Computed values

compound  case  functional  remark  highest stable charge state q_max [e]  q_min (most negative stable charge) [e]
hexagonal GaN  Ca_{Ga}-In_{Ga} associate  HSE06  shallow levels aren't counted  1  -1